Computed values

SrCa2Ge6 (space group P6/mmm)
functional: r2SCAN meta-GGA
wavelength of the reflectance dip: 650 nm
reflectivity at the bottom of the spectral dip: 48 %

SrMg2NiF8 (space group P2/m), up-up-down spin configuration
functional: HSE06 hybrid DFT
magnetic moment: 0.06 μB/atom

LaPd2Zn (space group Pnma)
functional: r2SCAN meta-GGA
principal EFG component V_zz at the La site: -4.72 ×10²¹ V/m²
asymmetry parameter of the electric field gradient at La: 0.97
absolute value of the nuclear quadrupole coupling constant of lanthanum: 23.5 MHz
frequency of the uppermost La NQR line: 4.53 MHz
principal EFG component V_zz at the Pd site: -8.46 ×10²¹ V/m²
asymmetry parameter of the electric field gradient at Pd: 0.71

TaSbO5 (space group C2/c), disordered solid solution
functional: HSE06 hybrid DFT
calculated E_g: 3.71 eV